First-principles data

1. RbKCrS3 (C2/c): HSE06 calculated band gap 1.1 eV
2. Cd7Cu (Fmmm): HSE12s (remark: doubtful: it relaxed to a cell whose proportions differ from the given one's by over 8%) calculated band gap 0.0 eV